r2SCAN meta-GGA run on triclinic CsBaSi2NH6F22 (P1) finished: shear modulus = 5 GPa, Young's modulus = 14 GPa
r2SCAN meta-GGA run on monoclinic La4PtO7 (C2/m) finished: shear modulus = 57.4 GPa, Young's modulus = 150 GPa, Poisson ratio = 0.30, density = 7.67 g/cm³, hydrostatic bulk modulus = 119 GPa, universal anisotropy index = 1.2
r2SCAN meta-GGA run on orthorhombic SrAg5Al7 (Imm2) finished: shear modulus = 52.1 GPa, Young's modulus = 130 GPa, Poisson ratio = 0.25, density = 5.76 g/cm³, hydrostatic bulk modulus = 86.8 GPa, universal anisotropy index = 0.07
r2SCAN meta-GGA run on tetragonal Pd4Ag3Zn (I4/mmm) finished: shear modulus = 36.9 GPa, Young's modulus = 102 GPa, Poisson ratio = 0.38, density = 10.8 g/cm³, hydrostatic bulk modulus = 141 GPa, universal anisotropy index = 5.9
r2SCAN meta-GGA run on epsilon-NiIn finished: shear modulus = 58.5 GPa, Young's modulus = 150 GPa, Poisson ratio = 0.29, density = 8.46 g/cm³, hydrostatic bulk modulus = 118 GPa, universal anisotropy index = 0.19
r2SCAN meta-GGA run on Mg2Ni2Al (Immm) finished: shear modulus = 43.9 GPa, Young's modulus = 114 GPa, Poisson ratio = 0.30, density = 4.24 g/cm³, hydrostatic bulk modulus = 90.7 GPa, universal anisotropy index = 0.50
r²SCAN+rVV10 run on Cs4In2S5 (P-1) finished: shear modulus = 7.9 GPa, Young's modulus = 21.0 GPa, Poisson ratio = 0.33, density = 4.06 g/cm³, hydrostatic bulk modulus = 19.6 GPa, universal anisotropy index = 1.5
r²SCAN+rVV10 run on triclinic C2H9NO6P2 (P-1) finished: shear modulus = 10.7 GPa, Young's modulus = 28.3 GPa, Poisson ratio = 0.32, density = 1.96 g/cm³, hydrostatic bulk modulus = 25.9 GPa, universal anisotropy index = 2.5
r2SCAN meta-GGA run on monoclinic CaNiSn (P2_1/c) finished: shear modulus = 24 GPa, Young's modulus = 64 GPa
r2SCAN meta-GGA run on orthorhombic Y2AgSe (Cmcm) finished: shear modulus = 32.7 GPa, Young's modulus = 85.8 GPa, Poisson ratio = 0.31, density = 6.17 g/cm³, hydrostatic bulk modulus = 75.8 GPa, universal anisotropy index = 1.4
r2SCAN meta-GGA run on monoclinic ZrTi4Ru (C2/m) finished: shear modulus = 65.5 GPa, Young's modulus = 169 GPa, Poisson ratio = 0.29, density = 6.16 g/cm³, hydrostatic bulk modulus = 132 GPa, universal anisotropy index = 0.04
r²SCAN+rVV10 run on rhombohedral ZnSnBiSb (R3m) finished: shear modulus = 19 GPa, Young's modulus = 49 GPa
r2SCAN meta-GGA run on tetragonal ZrRhAu2 (P4/nmm) finished: shear modulus = 53.7 GPa, Young's modulus = 146 GPa, Poisson ratio = 0.36, density = 14.1 g/cm³, hydrostatic bulk modulus = 171 GPa, universal anisotropy index = 0.65
r²SCAN+rVV10 run on CaLaNiSi (R3m) finished: shear modulus = 13.3 GPa, Young's modulus = 35.3 GPa, Poisson ratio = 0.33, density = 4.11 g/cm³, hydrostatic bulk modulus = 33.1 GPa, universal anisotropy index = 3.0
r2SCAN meta-GGA run on orthorhombic Ti4Ru3Pd (Pmmm) finished: shear modulus = 76.8 GPa, Young's modulus = 205 GPa, Poisson ratio = 0.34, density = 8.49 g/cm³, hydrostatic bulk modulus = 210 GPa, universal anisotropy index = 0.32
r²SCAN+rVV10 run on orthorhombic HfZr2Bi3 (Cmcm) finished: shear modulus = 56.6 GPa, Young's modulus = 142 GPa, Poisson ratio = 0.25, density = 11 g/cm³, hydrostatic bulk modulus = 93.7 GPa, universal anisotropy index = 0.64
r2SCAN meta-GGA run on tetragonal Y3Mg4Ag (P4/mmm) finished: shear modulus = 23.2 GPa, Young's modulus = 59.8 GPa, Poisson ratio = 0.29, density = 3.88 g/cm³, hydrostatic bulk modulus = 47.0 GPa, universal anisotropy index = 2.0
r2SCAN meta-GGA run on cubic Ag4InSn (F-43m) finished: shear modulus = 23.3 GPa, Young's modulus = 63.6 GPa, Poisson ratio = 0.37, density = 9.11 g/cm³, hydrostatic bulk modulus = 78.8 GPa, universal anisotropy index = 0.87
r²SCAN+U run on monoclinic Sr2Co(OH)6 (P2_1/c) finished: shear modulus = 31.7 GPa, Young's modulus = 80.5 GPa, Poisson ratio = 0.27, density = 3.90 g/cm³, hydrostatic bulk modulus = 58.4 GPa, universal anisotropy index = 0.24
r2SCAN meta-GGA run on orthorhombic SrCaPtGa (Amm2) finished: shear modulus = 18.2 GPa, Young's modulus = 47.2 GPa, Poisson ratio = 0.30, density = 6.02 g/cm³, hydrostatic bulk modulus = 38.4 GPa, universal anisotropy index = 0.43
r2SCAN meta-GGA run on hexagonal Mg4PdPtSi2 (P-6m2) finished: shear modulus = 61.8 GPa, Young's modulus = 153 GPa, Poisson ratio = 0.24, density = 5.57 g/cm³, hydrostatic bulk modulus = 94.4 GPa, universal anisotropy index = 0.25
r2SCAN meta-GGA run on monoclinic Li2ZnSnSe4 (Pc) finished: shear modulus = 16.3 GPa, Young's modulus = 42.4 GPa, Poisson ratio = 0.30, density = 4.28 g/cm³, hydrostatic bulk modulus = 34.8 GPa, universal anisotropy index = 0.22; vs expt.: density 4.362 g/cm³ (monoclinic, calculated from X-ray cell)
r2SCAN meta-GGA run on orthorhombic SrLaAgAu (Amm2) finished: shear modulus = 15.8 GPa, Young's modulus = 42.7 GPa, Poisson ratio = 0.35, density = 7.60 g/cm³, hydrostatic bulk modulus = 46.9 GPa, universal anisotropy index = 0.29
r2SCAN meta-GGA run on rhombohedral Ti2Pt3Zn2 (R-3m) finished: shear modulus = 29.4 GPa, Young's modulus = 83.1 GPa, Poisson ratio = 0.41, density = 12 g/cm³, hydrostatic bulk modulus = 160 GPa, universal anisotropy index = 12